DFT results

Calculations on a substitutional gallium impurity at the carbon site (Ga<sub>C</sub>) in 4H-SiC (site 2b at 1/3 2/3 0.44) with r2SCAN with HSE06 band edges (remark: further charges may be stable) yield a (3+/2+) thermodynamic transition level above the valence band edge of 0.13 eV, a (3+/2+) thermodynamic transition level below the conduction band edge of 3.01 eV, a (2+/1+) thermodynamic transition level above the valence band edge of 0.73 eV, a (2+/1+) thermodynamic transition level below the conduction band edge of 2.42 eV, a (1+/0) thermodynamic transition level above the valence band edge of 1.32 eV and a donor ionization energy (1+/0) of 1.82 eV.

With DD-RSH-CAM, we obtain for Al on Mg's site in Mg3HgTe4 (space group P-43m) a (1+/0) thermodynamic transition level above the valence band edge of 2.49 eV and a donor ionization energy (1+/0) of 0.03 eV.

Calculations on C on Al's site next to Mg on Al's site in α-Al2O3 (space group R-3c) with PBE0 (remark: C_Al–Mg_Al(-5) has rearranged away from the named sites; the host may rearrange around C_Al–Mg_Al(-5); some electrons of C_Al–Mg_Al(-5) may be the host's own; C_Al–Mg_Al(-5) may not be converged; C_Al–Mg_Al(-6) can rearrange into a lower defect; C_Al–Mg_Al(-6) has rearranged away from the named sites; the host may rearrange around C_Al–Mg_Al(-6); some electrons of C_Al–Mg_Al(-6) may be the host's own; C_Al–Mg_Al(-6) may not be converged) yield a (5−/6−) thermodynamic transition level above the valence band edge of 8.27 eV.

Calculations on a sulfur monovacancy (V<sub>S</sub>) in PbFCl-type NdSF with r2SCAN with HSE06 band edges (remark: further charges may be stable; 4f levels left out) yield a (2+/1+) thermodynamic transition level above the valence band edge of 1.97 eV and a (2+/1+) thermodynamic transition level below the conduction band edge of 0.18 eV.

With HSE06, we obtain for interstitial Ba in BaGaF5 (space group P212121) (remark: further charges may be stable) a (2+/0) thermodynamic transition level above the valence band edge of 6.76 eV and a (2+/0) thermodynamic transition level below the conduction band edge of 1.78 eV.

With r2SCAN with HSE06 band edges, we obtain for a boron-on-phosphorus antisite (B<sub>P</sub>) in Na<sub>3</sub>BP<sub>2</sub> (space group P2<sub>1</sub>/c, #14) (site 4e at 0.45 0.06 0.73) a (1−/2−) thermodynamic transition level above the valence band edge of 2.18 eV and a (1−/2−) thermodynamic transition level below the conduction band edge of 0.43 eV.

Calculations on antisite Bi on the Al sublattice in mullite-type Bi₂Al₄O₉ (atomic position 4e: 0, 0, 0.26) with r2SCAN with HSE06 band edges (remark: further charges may be stable) yield a (1−/2−) thermodynamic transition level above the valence band edge of 3.87 eV.

Calculations on a substitutional tantalum impurity at the lanthanum site (Ta<sub>La</sub>) in hexagonal La<sub>2</sub>O<sub>3</sub> (space group P-3m1, #164) with r2SCAN with HSE06 band edges (remark: further charges may be stable) yield a (2+/1+) thermodynamic transition level above the valence band edge of 4.24 eV, a (2+/1+) thermodynamic transition level below the conduction band edge of 1.05 eV, a (1+/0) thermodynamic transition level above the valence band edge of 4.32 eV, a donor ionization energy (1+/0) of 0.97 eV, a (0/2−) thermodynamic transition level above the valence band edge of 4.60 eV and a (0/2−) thermodynamic transition level below the conduction band edge of 0.68 eV.